DFT results

When cubic AlPt₄Ti (#216) is calculated with EAM (force field), the longitudinal speed of sound in a polycrystal is 3.865 km/s, the transverse speed of sound in a polycrystal is 1.618 km/s and the elastic Debye temperature is 214.7 K. We ran r2SCAN on Ag3AuS2 (I4132) and found that its electronic permittivity by r2SCAN is 10.50. We ran r²SCAN+U, at 0 K, by one route on CrGeO3(OH) (Pm) and found that its spontaneous polarisation is 19.3 μC/cm². When tetragonal Tl₂GeTe₅ (#140) is calculated with r²SCAN+rVV10, the formation energy is -0.18 eV/atom. We ran r2SCAN on Pb2SeI2 (P-3m1) and found that its electronic permittivity is 7.90. When cubic SbPo (#225) is calculated with anisotropic Eliashberg theory in PBEsol, the superconducting temperature by anisotropic Eliashberg theory is 3.1 K. We ran PET-OMAD-S (machine-learned potential) on TiZr2N3 (I4/mmm) and found that its shear modulus (Hill average) is 138.0 GPa, its Young's modulus (Hill average) is 346.9 GPa, its elastic constant C11 is 414.1 GPa, its elastic constant C12 is 205.4 GPa, its elastic constant C13 is 107.4 GPa and its elastic constant C33 is 474.8 GPa. We ran r2SCAN on LiBaIn3 (I-4m2) and found that its volume is 28.9 Å³/atom. When orthorhombic CoO₂H (#31) is calculated with r2SCAN, the density is 5.62 g/cm³, the energy above competing phases is 15 meV/atom and the cohesive energy is 4.42 eV/atom. In the lab, CoO2H (heterogenite, R-3m) shows a density of 4.931 g/cm³ (calculated from X-ray cell). We ran PBEsol on GaAlPSb (R3m) and found that its lattice constant a is 4.102 Å and its lattice constant c is 20.21 Å. When monoclinic RbO₃ (#14) is calculated with r2SCAN, the net magnetic moment is 0.00 μB/atom. We ran HSE06 on cubic GaAsO₄ (#218) and found that its computed least direct gap is 5.78 eV, its density is 2.77 g/cm³ and its energy above competing phases is 15 meV/atom. Measurements on GaAsO4 (hexagonal, P3121) find a density of 4.2 g/cm³ (calculated from X-ray cell). We ran r2SCAN on KBaNbO4 (Cm) and found that its formation energy is -2.88 eV/atom. When rhombohedral RbIO₃ (#160) is calculated with the Bethe-Salpeter equation for an X-ray absorption spectrum (on r²SCAN's bands), the cross-section at the first peak of the O K edge by the Bethe-Salpeter equation is 2.905 Mb. We ran r²SCAN+rVV10 on sulvanite-type NbCu₃Te₄ and found that its formation energy is -0.33 eV/atom. When the Ca(In) defect in a sheet of InBiSe₃ (under -0.8% of biaxial strain in its plane, 1 in 7) is calculated with r2SCAN, the largest spin moment on one atom is 0.057 μB.